Calculated properties

Within DFT (r2SCAN), MgZn$_2$S$_3$ (magnesium zinc sulfide) in Cmc2$_1$ is found to have a closest Zn–S contact distance of 2.34 angstrom and a closest Mg–S contact distance of 2.45 angstrom.
Within DFT (r2SCAN), V$_2$Pd$_8$Sb (vanadium palladium antimonide) in C2/m is found to have a closest V–Pd contact distance of 2.63 angstrom, a minimum Pd–Pd interatomic distance of 2.68 angstrom and a closest Pd–Sb contact distance of 2.72 angstrom.